DFT results

Crystal  Space group  Case  Method  Remark  Result
Lu(OH)2Br  P21/m  -  r2SCAN+rVV10 shifted to the HSE06 gap  -  static refractive index n(0) 1.91; electronic part of the relative permittivity (ε_el) 3.65; n(589 nm) 1.94; Δn(λ → ∞) 0.100; Δn(589 nm) 0.105; Abbe number 44
ZrTeS  R3m  -  r2SCAN+rVV10  -  occupied S 3p band center relative to the Fermi level -4.01 eV
Sc2InTe4  Cmcm  -  r2SCAN+rVV10  -  occupied Te 5s band center relative to the Fermi level -11.07 eV; Te 5p electron count per atom (filled states) 4.6; occupied Te 5p band center relative to the Fermi level -2.61 eV
Gd₂B  R-3m  -  PBEsol  -  D_calc 7.306 g/cm^3; average nearest-neighbor distance 2.586 Å; lattice parameter along the a axis 3.797 Å; lattice constant c 17.77 Å; mean bond length between the Gd site and its 3 nearest neighbours 2.586 Å
CaCoIn5  P4/mmm  -  derived from PBEsol and from the RPA on formation and cohesion (on r2SCAN's orbitals)  -  RPA formation energy minus that of the density functional 0.039 eV atom⁻¹
Ba2ZnO3  P-3m1  -  AM05  doubtful: it includes the strain energy of another functional's geometry  formation energy from the elements -1.9 eV atom⁻¹
SrLa₃Al₈  Cm  neutral antisite lanthanum on the aluminum sublattice (LaAl) (site 1 of 4), 36-atom supercell  HSE06  -  N(E) within ~0.4 eV of E_F 0.446 states/eV per atom
Pd5GaP  P4/mmm  (101) surface, ending in Pd over Pd and GaP  r²SCAN  -  vacuum work function 4.5 eV